Simulation summary

Formula & Symmetry & Theory & Energy relative to the Cmmm structure [meV/atom] \\
\hline
TiIr$_{2}$ & Fd$\bar{3}$m & RPA@r2SCAN & 435.2 \\